Calculated properties

formula & space group & theory & hole mass (along a) [m_e] & hole mass (normal to the ab plane) [m_e] & hole mass (along b) [m_e] \\
\hline
RhGeS3 & C2/m & r2SCAN+rVV10 & 0.20 & 1.4 & 1.6 \\